| crystal | space group | case | theory | remark | result |
|---|---|---|---|---|---|
| copper scandium oxide Cu2Sc2O5 | Pna21, #33 | - | r2SCAN and HSE06 | - | highest polar longitudinal optical phonon frequency 698 1/cm |
| Rb2AgAsS4 | P-1, #2 | holes | HSE06+SOC | - | thermopower S with 1e+18 carriers/cm³ at 600 K 743 μV K⁻¹; thermopower S with 1e+19 carriers/cm³ at 600 K 545 μV K⁻¹; thermopower S with 1e+20 carriers/cm³ at 600 K 348 μV K⁻¹; thermopower S with 1e+21 carriers/cm³ at 600 K 162 μV K⁻¹ |
| zirconium oxide Zr2O | P312, #149 | (0001)-oriented surface | the study of adsorption in HSE06+D4 (starting from r2SCAN's structures) | on one of two sides that nearly tie | ΔE_ads of H (HSE06-D4) -1.19 eV |
| Sc4Pd | I4/mmm | - | r2SCAN+rVV10 | - | density ρ 4.31 g cm⁻³; energy above the convex hull of competing phases 71 meV per atom; cohesive energy of the solid 4.58 eV/atom; N(E_F) 0.62 per eV per atom |
| Sc3Te2Se | C2/m, #12 | - | DFT (r2SCAN) | - | nearest-neighbour bond length d(Sc–Se) 2.68 Å; nearest-neighbour bond length d(Sc–Te) 2.88 Å |
| Ni2CuGa | P4/mmm | - | PET-OMat-S (machine-learned potential) | - | lowest ω_opt(Γ) (< 0 if imaginary) 149.9 1/cm |
| bismuth indium tin selenide Bi3InSn2Se8 | C2/m, #12 | point defect Pb_Bi, Wyckoff position 4i (0.35, 0, 0.14), at the chemical potential limit that most favours the defect | r2SCAN+rVV10 with HSE06 band edges | - | defect formation energy at the valence band maximum (q = 0) 0.63 eV; defect formation energy at the valence band maximum (q = -1) 0.63 eV |
| Ba2Fe2OSe2Br2 | I4/mmm, #139 | - | DFT (LDA) | doubtful: it includes the strain energy of another functional's geometry | ΔE_f -1.28 eV/atom |
| nickel rhodium phosphide NiRhP | P4/nmm, #129 | - | DFT (r2SCAN) | metallic, and in good metals electrons carry most of the heat | electronic thermal conductivity κ_e at 300 K estimated using the Wiedemann-Franz law 38 W m⁻¹ K⁻¹; B/G 2.67; longitudinal sound velocity 6.30 km s⁻¹; shear-wave speed c_s 3.15 km s⁻¹; Debye sound velocity v_D 3.53 km s⁻¹; T_D 461 K; glass limit of κ_lat 1.3 W m⁻¹ K⁻¹ |
| Sc2NiIn2Sn4 intermetallic | Cmmm, #65 | 119Sn Mössbauer spectroscopy | DFT (r2SCAN) | - | average isomer shift relative to CaSnO3 or SnO2 2.05 mm/s |
| In3GaSb4 | I-42m | (101) surface, ending in half a plane of In over Sb, from the bulk band edges | hybrid DFT (HSE06) | - | conduction band minimum below the vacuum level 4.18 eV |
| cesium barium indium bromide Cs2BaIn2Br6 | C2/m, #12 | - | r2SCAN+rVV10 | - | volume 43.5 Å³/atom |